r2SCAN+rVV10 run on SnBaS2 (P21/m, no. 11) finished: closest Sn–S contact distance = 2.65 Å, closest Ba–S contact distance = 3.12 Å
r2SCAN run on V5Mn3 (P4/mmm) finished: average volume per atom = 12.6 Å³ per atom